DFT results

1. Y<sub>2</sub>BaSi<sub>2</sub>O<sub>7</sub>F<sub>2</sub> (space group #2), N<sub>O</sub>, on the 2i (0.32, 0.07, 0.35) site: r2SCAN with HSE06 band edges unpaired-electron count n<sub>unp</sub> at a net charge of +1 0.00, unpaired-electron count n<sub>unp</sub> at a net charge of 0 1, unpaired-electron count n<sub>unp</sub> at a net charge of -1 0.00
2. 4H-zinc sulphide (space group #186), Cu<sub>Zn</sub>, Wyckoff position 2b at (1/3, 2/3, 0.25): r2SCAN with HSE06 band edges (remark: further charges may be stable) unpaired-electron count n<sub>unp</sub> at a net charge of 0 1, unpaired-electron count n<sub>unp</sub> at a net charge of -1 0.00